Computed values

HSE12s+SOC run on Ga₃In₂PSb₄ (space group No. 160), (11-20) facet, 4.3 Å film finished: surface electron affinity = 3.68 eV